Computed values

Task: estimate the r2SCAN meta-GGA result for Ti6ZnAs2 (P-62m, #189).
Answer: volume of the conventional unit cell (9 atoms) 144.4 Å³ and volume per atom 16.04 Å³

Q: What does optB88-vdW give for MoCoSi (F-43m, #216)?
A: The volume of the conventional unit cell is 172.1 Å³ and the number of formula units Z is 4.

Task: estimate the SevenNet-l3i5 (machine-learned potential) result for Fe2Co3Sb4 (Cm).
Answer: volume of the conventional unit cell 303.2 Å³, number of atoms in the cell 18 and volume per atom 16.85 Å³

Task: estimate the r2SCAN meta-GGA result for SrCuSb (P63/mmc, #194).
Answer: volume of the conventional unit cell (Z = 2) 156.6 Å³

Q: What does DFT (PBEsol) give for PbTiSe3 (P4mm, #99)?
A: The volume of the conventional unit cell is 132.9 Å³ and the number of formula units Z is 1.

Task: estimate the DFT (PBEsol) result for wurtzite ZnS (P63mc).
Answer: volume of the conventional unit cell 76.99 Å³, number of formula units Z 2 and volume per atom 19.25 Å³

Q: What does HISS give for TaNbCuAl3 (R3m, #160)?
A: The volume of the conventional unit cell (hexagonal axes, Z = 3) is 267.3 Å³.

Task: estimate the DFT (PBEsol) result for Si6MoWCo4 (I4/mmm).
Answer: volume of the conventional unit cell 277.8 Å³ and number of formula units Z 2